formula & space group & theory & result \\
\hline
La$_2$TeSeF$_2$ & Amm2 & PET-MAD-S 1.6 (machine-learned potential) & volume of the unit cell 273.6 Å³; number of formula units Z 2; volume per atom 22.80 Å³ \\
KNaPd3PtSe6 & P3m1 & r²SCAN+rVV10 & volume of the unit cell 285.2 Å³; number of formula units Z 1 \\
Sc$_2$GaB$_3$N$_6$ & Cm & optB88-vdW & volume of the unit cell (24 atoms) 247.3 Å³ \\
LuMoN$_3$ & R3c & r²SCAN & volume of the unit cell (hexagonal axes, Z = 6) 369.6 Å³ \\
K$_2$BeZnP$_2$ & Pmmn & HSE & volume of the unit cell 272.8 Å³; number of formula units Z 2 \\
Cu$_5$Zn$_4$In & P4/mmm & MACE-MPA-0 (machine-learned potential) & volume of the unit cell (10 atoms) 138.3 Å³ \\
IrCo$_3$Al$_4$ & P4/mmm & GGA-PBEsol & volume of the unit cell 94.60 Å³; number of formula units Z 1; volume per atom 11.82 Å³ \\
Li2Er3Rh5 & R-3m & r²SCAN & volume of the unit cell (hexagonal axes, Z = 3) 501.6 Å³ \\
ZrTaV$_2$Se$_6$ & P1 & r²SCAN+rVV10 & volume of the unit cell 635.1 Å³; number of formula units Z 3 \\
Sc$_2$HfIn & P4/mmm & HSE & volume of the unit cell (4 atoms) 91.77 Å³ \\
LaY$_{17}$Bi$_6$O$_{36}$ & P1 & r²SCANh & volume of the unit cell 934.8 Å³; number of atoms in the cell 60 \\
chromium monosilicide & P2$_1$3 & r²SCAN+D3 & volume of the unit cell 96.80 Å³; number of formula units Z 4 \\
Sc5AlN6 & P2/m & MACE-MPA-0 (machine-learned potential) & volume of the unit cell (Z = 1) 132.3 Å³ \\
Ag$_2$HgGeSe$_3$Te & Cm & GGA-PBEsol & volume of the unit cell 433.4 Å³; number of atoms in the cell 16 \\
Rb2CdGeSe4 & I-4 & LDA & volume of the unit cell 476.1 Å³; number of formula units Z 2 \\
YInN2 & P4/mmm & r²SCAN+rVV10 & volume of the unit cell 54.79 Å³; number of atoms in the cell 4 \\